{"formula": "InCrAsO6", "sg": "P42nm", "xc": "r2SCAN + SOC", "spin-only magnetisation [T]": 0.25}
{"formula": "HfPt3B (hafnium platinum boride)", "sg": "Pm-3m, cubic", "case": "lattice fixed to that of HfRh3B", "xc": "GGA-PBEsol", "remark": "without LO-TO splitting", "maximum zone-center phonon frequency (no LO-TO splitting) [cm-1]": 637}
{"formula": "Cu2InGaS4 (copper indium gallium sulfide)", "sg": "I-4, tetragonal", "xc": "r²SCAN", "Cu-projected mean phonon frequency [cm-1]": 112, "In-projected mean phonon frequency [cm-1]": 125, "Ga-projected mean phonon frequency [cm-1]": 178, "S-projected mean phonon frequency [cm-1]": 274}
{"formula": "SnPtS2Se2", "sg": "Cm, monoclinic", "case": "freestanding sheet, N = 4 layers", "xc": "HSE06+D3", "cleavage energy [J/m²]": 0.28}